Simulation summary

DFT (r2SCAN) gives CaCu2F8 (I422) a V/N of 13 Å³/atom.
DFT (r2SCAN) gives Ag1 Au3 La2 (Fmmm) an Im ε_inter at ħω = 3 eV of 4.4 and an Im ε_inter at ħω = 5 eV of 6.5.
DFT (r2SCAN) gives Co7 Ir1 (Fm-3m) a root-mean-square displacement of Co along one axis at 298 K of 0.066 Å and a root-mean-square displacement of Ir along one axis at 298 K of 0.053 Å.
DFT (r2SCAN) predicts that Al4 Mn1 Pt3 Y2 (P-4m2) has an EFG tensor eigenvalue Vzz for Y of 4.95 ×10²¹ V/m², an electric field gradient asymmetry η at the yttrium nucleus of 0.41, an EFG tensor eigenvalue Vzz for Mn of -1.28 ×10²¹ V/m², an absolute value of the nuclear quadrupole coupling constant of manganese of 10.2 MHz and a highest ν_NQR(Mn) of 2.75 MHz.
DFT (r2SCAN) predicts that Sc1 Sn5 (Cmmm) has a first-neighbor distance r(Sc–Sn) of 3.12 Å and a Sn–Sn nearest-neighbor distance of 3.13 Å.
PET-OMAD-S (machine-learned potential) predicts that stannite CZTSe (ε_biax = +1% in the (110) plane) has an energy relative to the unstrained structure of 1.575 meV per atom and an average in-plane stress (tensile positive) of 1.089 GPa.
HSE06 + SOC predicts that p-type transport in half-Heusler LiMgAs has a thermoelectric power at 600 K and a carrier density of 1e+18 cm⁻³ of 628 μV/K, a thermoelectric power at 600 K and a carrier density of 1e+19 cm⁻³ of 431 μV/K, a thermoelectric power at 600 K and a carrier density of 1e+20 cm⁻³ of 244 μV/K and a thermoelectric power at 600 K and a carrier density of 1e+21 cm⁻³ of 103 μV/K.
r2SCAN+U predicts that Sr3Ti2O7 (Pmm2) has a theoretical density of 4.62 g/cm³.
r2SCAN+rVV10 gives C5H10ClN3 (P2_12_12_1) an occupation n_3p per Cl atom of 5.7 and a band center ε_3p − E_VBM of occupied Cl states of -0.40 eV.
r2SCAN+rVV10 predicts that YCuAlP (R3m) has a theoretical density of 4.69 g/cm³, a crystal binding energy relative to isolated atoms of 4.70 eV atom⁻¹ and a density of states at the Fermi level of 0.256 per eV per atom.
r2SCAN+rVV10 gives PdTeBrCl (P-1) an in-plane effective electron mass m*e,∥ of 0.56 m₀, an electron density-of-states effective mass of 1.1 m₀, an effective density of states in the conduction band at room temperature of 3e+19 cm⁻³, an energy offset of the second conduction band from the first of 0.00 eV, a hole eff. mass of 1.4 m₀ and an in-plane hole effective mass of 1.4 m₀.
DFT (r2SCAN) gives Al2 S5 Zn2 (P2_1) (remark: signs depend on the cell's orientation) a Pockels coefficient r22 of 1.29 pm/V, a Pockels coefficient r32 of -0.94 pm/V, a Pockels coefficient r12 of -0.85 pm/V, a Pockels coefficient r43 of -0.84 pm/V, a Pockels coefficient r61 of -0.75 pm/V and a Pockels coefficient r41 of 0.03 pm/V.
r2SCAN+rVV10 gives C10H8Br2N2Pb (C2/c) an average QTAIM charge of N of -1.34 e, an average QTAIM charge of H of 0.10 e, an average QTAIM charge of Pb of 1.23 e, an average QTAIM charge of C of 0.20 e and an average QTAIM charge of Br of -0.67 e.
DFT (PBEsol) predicts that As1 Au2 Cs4 Sb1 (Amm2) has a lowest ω_opt(Γ) (< 0 if imaginary) of 29.55 cm^-1.
DFT (r2SCAN) predicts that Bi1 Ce1 F2 Se2 (R-3m) has an energy above the convex hull of 47 meV per atom, a crystal binding energy relative to isolated atoms of 4.60 eV atom⁻¹, a theoretical density of 6.33 g/cm³ and a formation energy with SOC of -2.352 eV atom⁻¹.
DFT (r2SCAN) predicts that Mg5 Sc1 (Cmmm) has a position of the reflectivity dip of 740 nm and a reflectivity at the bottom of the spectral dip of 64 %.
r2SCAN with HSE06's shift gives amorphous Si0.65Ca0.24Al0.11OxNy (N/(N+O) = 0.37) (remark: a learned potential made the glass) a calculated Tauc-plot optical bandgap of 5.325 eV and a refractive index n at λ = 633 nm of 1.766.
DFT (r2SCAN) gives Ga3 Pd1 Ta2 (P6_3/mmc) an abs. cross section per particle volume (small sphere in water, 400–700 nm) of 12 μm²/μm³ and an abs. cross section per particle volume (small sphere in water, 700–1350 nm) of 4.7 μm²/μm³.
DFT (r2SCAN) gives Mg2Pt2In (Immm) a shear modulus of 41.0 GPa, an E of 109 GPa, a Poisson ratio of 0.33, a theoretical density of 9.97 g/cm³, a bulk modulus under hydrostatic loading of 100 GPa and a universal anisotropy index A^U of 1.8.
HSE06 + SOC predicts that holes in LaTaO4 (Pbca) has a thermoelectric power at 900 K and a carrier density of 1e+18 cm⁻³ of 789 μV/K, a thermoelectric power at 900 K and a carrier density of 1e+19 cm⁻³ of 591 μV/K, a thermoelectric power at 900 K and a carrier density of 1e+20 cm⁻³ of 394 μV/K and a thermoelectric power at 900 K and a carrier density of 1e+21 cm⁻³ of 206 μV/K.
DFT (r2SCAN) predicts that Co2 Ge2 Sc1 Zn1 (P-3m1) has an EFG tensor eigenvalue Vzz for Sc of -0.21 ×10²¹ V/m², an electric field gradient asymmetry η at the scandium nucleus of 0.79, an absolute value of the nuclear quadrupole coupling constant of scandium of 1.12 MHz, a highest ν_NQR(Sc) of 0.224 MHz, an EFG tensor eigenvalue Vzz for Co of 2.68 ×10²¹ V/m² and an electric field gradient asymmetry η at the cobalt nucleus of 0.02.
DFT (r2SCAN) gives Al1 Ni8 P2 (Immm) an E_f of -0.4 eV atom⁻¹.
hybrid DFT (HSE06) gives substitutional yttrium on the scandium site in B1 scandium monosulfide (1/27 substitution) an electronic density of states near the Fermi level (within about 0.4 eV) of 0.402 states/eV per atom.
hybrid DFT (HSE06) gives cubic scandia (Ia-3) an electronic part of the relative permittivity (εel) of 3.91, a refractive index n of 1.98, an optical anisotropy Δn of 0.000, a normal-incidence reflectance below the band gap of 0.108 and an electronic polarizability of 6.99 Å³ per formula unit. When it is measured, the electronic permittivity is 4 (square of refractive index) and the refractive index is 1.994 (at 589 nm).